Simulation summary

1. orthorhombic Mg14CoZn (Amm2, no. 38): DFT-r2SCAN spontaneous magnetization 0.052 T, spin polarization at E_F -4 %
2. monoclinic PbVBr4 (C2/m, no. 12): r²SCAN+U+rVV10 spontaneous magnetization 0.19 T
3. rhombohedral SrCa2Ni9 (R-3m, no. 166): DFT-r2SCAN spontaneous magnetization 0.21 T, spin polarization at E_F -56 %
4. monoclinic La2CuSn3 (Cm, no. 8): DFT-r2SCAN spontaneous magnetization 0.014 T, spin polarization at E_F -9 %